Na2PO3 (No. 162) by r2SCAN meta-GGA → conventional cell volume (12 atoms) 143.0 Å³
BaCaAl4Se4Te4 (No. 21) by PET-MAD-S 1.6 (machine-learned potential) → volume of the unit cell 867.0 Å³, number of formula units Z 2